Calculated properties

According to r²SCAN with spin–orbit coupling, hexagonal Fe4ScB (space group P6/mmm) has a magnetocrystalline anisotropy energy per unit volume of -0.90 MJ/m³, a MAE of -0.10 meV per magnetic atom and a magnetic polarization J (spin only) of 1.30 T.
According to r²SCAN with spin–orbit coupling, tetragonal SnPd14V (space group P4/mmm) has a magnetocrystalline anisotropy energy per unit volume of -0.060 MJ/m³ and a MAE of -0.090 meV per magnetic atom.
According to r²SCAN with spin–orbit coupling, Fe2NiCuN (space group P4/mmm) has a magnetocrystalline anisotropy energy per unit volume of 1.89 MJ/m³, a MAE of 0.31 meV per magnetic atom, an anisotropy field Ba of 3.7 T, a magnetic hardness parameter of 1.21, an upper limit of the energy product of 320 kJ/m³ and a magnetic polarization J (spin only) of 1.27 T.
According to r²SCAN with spin–orbit coupling, trigonal CrGa2Te4 (space group P-3m1) has a magnetocrystalline anisotropy energy per unit volume of 0.78 MJ/m³, a MAE of 1.0 meV per magnetic atom, an anisotropy field Ba of 9.3 T, a magnetic hardness parameter of 4.70, an upper limit of the energy product of 9 kJ/m³ and a magnetic polarization J (spin only) of 0.21 T.
At the r²SCAN with spin–orbit coupling level, Ta3CrB8 (space group P6/mmm) shows a magnetocrystalline anisotropy energy per unit volume of -0.41 MJ/m³ and a MAE of -0.27 meV per magnetic atom.
According to r²SCAN with spin–orbit coupling, tongbaite (Cr3C2) has a magnetocrystalline anisotropy energy per unit volume of 0.20 MJ/m³ and a MAE of 0.019 meV per magnetic atom.
At the r²SCAN with spin–orbit coupling level, Cs3MnCl5 (space group I4/mcm) shows a magnetocrystalline anisotropy energy per unit volume of 0.0055 MJ/m³ and a MAE of 0.010 meV per magnetic atom.
According to r²SCAN with spin–orbit coupling, monoclinic Pd8Fe2Cr (space group C2/m) has a magnetocrystalline anisotropy energy per unit volume of 0.58 MJ/m³, a MAE of 0.19 meV per magnetic atom, an anisotropy field Ba of 4.4 T, a magnetic hardness parameter of 2.55, an upper limit of the energy product of 22 kJ/m³ and a magnetic polarization J (spin only) of 0.34 T.
At the r²SCAN with spin–orbit coupling level, orthorhombic Au3Cr (space group Pmmn) shows a magnetocrystalline anisotropy energy per unit volume of 0.70 MJ/m³ and a MAE of 0.30 meV per magnetic atom.
At the r²SCAN with spin–orbit coupling level, cubic RuGaBa2O6 (space group Fm-3m) shows a magnetocrystalline anisotropy energy per unit volume of 0.25 MJ/m³ and a MAE of 0.20 meV per magnetic atom.
At the r²SCAN with spin–orbit coupling level, tetragonal Mn4Cr5 (space group I4/mmm) shows a magnetocrystalline anisotropy energy per unit volume of -0.15 MJ/m³ and a MAE of -0.013 meV per magnetic atom.
According to r²SCAN with spin–orbit coupling, monoclinic SnMnF4 (space group C2) has a magnetocrystalline anisotropy energy per unit volume of 0.080 MJ/m³ and a MAE of 0.045 meV per magnetic atom.
According to r²SCAN with spin–orbit coupling, tetragonal NiCu4S4 (space group I-42m) has a magnetocrystalline anisotropy energy per unit volume of -0.39 MJ/m³ and a MAE of -0.36 meV per magnetic atom.
According to r²SCAN with spin–orbit coupling, monoclinic Sn5Fe2Hf4 (space group P2/m) has a magnetocrystalline anisotropy energy per unit volume of 0.74 MJ/m³ and a MAE of 0.52 meV per magnetic atom.
At the r²SCAN with spin–orbit coupling level, orthorhombic Ru3Mn (space group Pmmn) shows a magnetocrystalline anisotropy energy per unit volume of 0.39 MJ/m³ and a MAE of 0.13 meV per magnetic atom.
At the r²SCAN with spin–orbit coupling level, tetragonal ReCs2I5Br (space group I4mm) shows a magnetocrystalline anisotropy energy per unit volume of 0.27 MJ/m³ and a MAE of 0.60 meV per magnetic atom.
At the r²SCAN with spin–orbit coupling level, orthorhombic Ni3Sr (space group Cmcm) shows a magnetocrystalline anisotropy energy per unit volume of 0.69 MJ/m³ and a MAE of 0.10 meV per magnetic atom.
According to r²SCAN with spin–orbit coupling, cubic RuMn2Ge (space group F-43m) has a magnetocrystalline anisotropy energy per unit volume of 1.78 MJ/m³ and a MAE of 0.30 meV per magnetic atom.
At the r²SCAN with spin–orbit coupling level, triclinic Pt2Pd3Rh2 (space group P-1) shows a magnetocrystalline anisotropy energy per unit volume of 1.94 MJ/m³, a MAE of 0.63 meV per magnetic atom, an anisotropy field Ba of 9.7 T, a magnetic hardness parameter of 3.11, an upper limit of the energy product of 50 kJ/m³ and a magnetic polarization J (spin only) of 0.50 T.
According to r²SCAN with spin–orbit coupling, MgMnF5 (space group P21/c) has a magnetocrystalline anisotropy energy per unit volume of 0.94 MJ/m³ and a MAE of 0.50 meV per magnetic atom.
According to r²SCAN with spin–orbit coupling, FeH3 (space group Pm-3m) has a magnetocrystalline anisotropy energy per unit volume of 2.53 MJ/m³ and a MAE of 0.30 meV per magnetic atom.
According to r²SCAN with spin–orbit coupling, monoclinic Pt6CoW (space group C2/m) has a magnetocrystalline anisotropy energy per unit volume of 2.03 MJ/m³, a MAE of 1.5 meV per magnetic atom, an anisotropy field Ba of 22 T, a magnetic hardness parameter of 6.81, an upper limit of the energy product of 11 kJ/m³ and a magnetic polarization J (spin only) of 0.23 T.
At the r²SCAN with spin–orbit coupling level, tetragonal FeLa2RaS5 (space group I4/mcm) shows a magnetocrystalline anisotropy energy per unit volume of 0.046 MJ/m³ and a MAE of 0.064 meV per magnetic atom.
According to r²SCAN with spin–orbit coupling, orthorhombic ScMnTlS3 (space group Cmcm) has a magnetocrystalline anisotropy energy per unit volume of 0.062 MJ/m³ and a MAE of 0.053 meV per magnetic atom.